First-principles data

| compound | space group | method | result |
|---|---|---|---|
| cubic AlZnRh2 | Fm-3m, no. 225 | DFT (PBEsol) | unit cell volume (Z = 4) 209.5 Å³; volume per atom 13.09 Å³ |
| tetragonal K2TeCl4I2 | I4/m, no. 87 | r2SCAN-L | volume of the unit cell 608.2 Å³; number of atoms in the cell 18; volume per atom 33.79 Å³ |
| cubic Zn4Pd4Sr3 | I-43m, no. 217 | r2SCAN meta-GGA | unit-cell volume (Z = 2) 484.0 Å³ |
| monoclinic Sn3O2I2 | C2/m, no. 12 | rVV10 | unit cell volume 387.7 Å³; number of atoms in the cell 14 |
| cubic AlCo7 | Fm-3m, no. 225 | MEAM (force field) | unit cell volume 381.6 Å³; number of atoms in the cell 32; volume per atom 11.92 Å³ |
| cubic NbTlO3 | Fd-3m, no. 227 | r2SCAN meta-GGA | conventional cell volume 1216 Å³; number of atoms in the cell 80 |
| orthorhombic FeAgOBr2 | Pca21, no. 29 | r2SCAN+U+rVV10 | unit-cell volume 451.2 Å³; number of formula units Z 4 |
| monoclinic TiSiN2O | Cc, no. 9 | r2SCAN meta-GGA | unit cell volume (Z = 4) 281.6 Å³ |
| trigonal Pt3SnTe8 | P-3m1, no. 164 | rev-vdW-DF2 | cell volume 316.7 Å³; number of atoms in the cell 12 |
| monoclinic NiCoRh2Cr2 | Pm, no. 6 | PET-OMat-S (machine-learned potential) | unit cell volume 72.63 Å³; number of formula units Z 1; volume per atom 12.10 Å³ |
| AlB2-type CrB2 | P6/mmm | r2SCAN meta-GGA | volume of the conventional unit cell 23.46 Å³; number of atoms in the cell 3 |
| rhombohedral Sn2Pb2ZnTe5 | R3m, no. 160 | DFT (PBEsol) | cell volume V (hexagonal axes, 30 atoms) 905.4 Å³ |